With PBE+U, we obtain for BaCo2Cr2O8 in R-3 a volume of the unit cell (hexagonal axes) of 498.8 Å³ and a number of formula units Z of 3. With r2SCAN+U, we obtain for GeV3O9 in P4/ncc a conventional cell volume of 727.5 Å³, a number of formula units Z of 4 and a volume per atom of 13.99 Å³. With PBEsol, we obtain for theta-dinickel silicide in P6_3/mmc a cell volume V of 63.71 Å³, a number of formula units Z of 2 and a volume per atom of 10.62 Å³. With r²SCAN, we obtain for NbPd in P4/nmm a unit cell volume of 66.18 Å³ and a number of atoms in the cell of 4. With vdW-DF, we obtain for SrNbNO2 in P4/mmm a unit cell volume of 69.32 Å³ and a number of atoms in the cell of 5. Calculations on VInF3 in Pm-3m with LDA yield a volume of the unit cell (Z = 1) of 66.84 Å³. Calculations on HgMg4S5 in I-4 with CHGNet 0.3.0 (machine-learned potential) yield a conventional cell volume of 480.5 Å³ and a number of atoms in the cell of 20. Calculations on K4GeSe4 in P-43n with r2SCAN+rVV10 yield a unit cell volume of 2295 Å³ and a number of formula units Z of 8. With r²SCAN, we obtain for Ac4O2Se3F2 in P-3m1 a unit cell volume of 256.0 Å³, a number of atoms in the cell of 11 and a volume per atom of 23.27 Å³. Calculations on InAl5As3Sb3 in P3m1 with LDA yield a unit cell volume (Z = 1) of 313.2 Å³. Calculations on Ti5Co in Cmcm with r²SCAN yield a cell volume of 381.6 Å³, a number of atoms in the cell of 24 and a volume per atom of 15.90 Å³. With HSE06, we obtain for AgCd2GaO4 in I-4 a unit cell volume of 239.7 Å³, a number of formula units Z of 2 and a volume per atom of 14.98 Å³. Calculations on LaIr in C2/m with PBEsol yield a conventional cell volume of 234.3 Å³ and a number of atoms in the cell of 8. With r²SCAN, we obtain for zinc hexafluorostannate in R-3 a unit-cell volume (hexagonal axes, Z = 3) of 318.7 Å³. Calculations on SnSi4Ge2C in Cm with HISS yield a cell volume V of 302.2 Å³, a number of atoms in the cell of 16 and a volume per atom of 18.89 Å³. Calculations on HfCrN2 in P4/mmm with PBE yield a volume of the conventional unit cell of 42.66 Å³ and a number of atoms in the cell of 4. With r²SCAN, we obtain for Na2Hf2Sb2O in I4/mmm a unit cell volume (Z = 2) of 316.8 Å³. With PET-OMAD-S (machine-learned potential), we obtain for hafnium disilicide in P6_422 a unit cell volume (Z = 3) of 142.3 Å³. With PET-OMAD-S+D3(BJ) (machine-learned potential), we obtain for NaHf2N3 in P-3m1 a conventional cell volume (6 atoms) of 72.24 Å³. With PBEsol, we obtain for Sr2CrO3H in Immm (remark: not the ground state) a cell volume V (Z = 2) of 174.6 Å³. With HSE06, we obtain for BaGe6 in Cmcm a volume of the conventional unit cell (28 atoms) of 670.9 Å³. With HSE06, we obtain for TiTaRu4GaGe in P4/mmm a unit cell volume (8 atoms) of 112.2 Å³ and a volume per atom of 14.03 Å³. With r2SCAN+rVV10, we obtain for YGaCl in P-3m1 a unit cell volume of 143.1 Å³ and a number of atoms in the cell of 6. With r²SCAN, we obtain for Ta8W in I4/mmm a volume of the conventional unit cell of 319.1 Å³ and a number of atoms in the cell of 18. With PET-OMat-S (machine-learned potential), we obtain for SmO in Fm-3m a unit cell volume of 121.9 Å³ and a number of formula units Z of 4. With HSE06, we obtain for Lu3PbC in Pm-3m a unit cell volume (Z = 1) of 110.0 Å³. With r²SCAN, we obtain for IrPb in R-3m a unit cell volume (hexagonal axes, 6 atoms) of 118.8 Å³ and a volume per atom of 19.80 Å³. With PBEsol, we obtain for In2Ga4AsP3BiSb in C2 a unit cell volume (24 atoms) of 607.2 Å³. With MACE-MPA-0 (machine-learned potential), we obtain for In2GaAlO6 in R3 a unit cell volume (hexagonal axes) of 335.5 Å³ and a number of formula units Z of 3. Calculations on HfZr4C2N3 in R-3m with PBE yield a unit cell volume (hexagonal axes, Z = 3) of 373.2 Å³. With r2SCAN-L, we obtain for ScZrN in P3m1 a unit cell volume (3 atoms) of 48.63 Å³. With r²SCAN, we obtain for La6P5S in C2/m a unit cell volume of 660.9 Å³ and a number of atoms in the cell of 24.